First-principles data

compound  space group  case  method  result
CoMoCl5  P-1, #2  -  r²SCAN+rVV10  density 3.41 g/cm³; cohesive energy 3.62 eV/atom
Cs4BeSb2  R-3m, #166  -  r²SCAN+rVV10 with independent particles and r²SCAN+rVV10's gap  electronic permittivity by independent particles 5.55; spread of the onset of absorption between polarisations 0.02 eV
SrCa2N2  P-3m1  -  DFT-r2SCAN  formation energy -0.82 eV/atom
δ-TiH2  -  at 4 GPa  DFT-r2SCAN  density of states within about 0.2 eV of the Fermi level 0.528 states/eV per atom; mean Fermi velocity 2.041 10⁵ m/s; Drude plasma energy (mean over directions) 3.063 eV; resistivity times mean free path, ρλ (mean over directions) 10.54 10⁻¹⁶ Ω m²
CdZn2SSe2  I-4m2, #119  -  PET-OMAD-S (machine-learned potential)  volume 23.0 Å³/atom
Cu2ZrSeI4  I4, #79  -  r²SCAN, of the electrons alone, at long wavelengths  birefringence 0.191; refractive index 2.889
CaFeO3  Pnma  -  DFT-r2SCAN  density 4.54 g/cm³; energy above competing phases -31 meV/atom; cohesive energy 5.33 eV/atom; states at Fermi level 0.16 per eV per atom
VO2  P21/c, #14  -  HSE06+D3(BJ)-ATM  net magnetic moment 0.33 μB/atom